cubic Laves phase LaAl2 (Fd-3m) by PBE0 => a-axis lattice constant 8.134 Å [expt.: a = 8.125 Å (C15)]
Ba1 Ga2 Pt2 (P2_1/c), neutral Ba vacancy, in the barium-rich limit by r2SCAN => formation energy 3.40 eV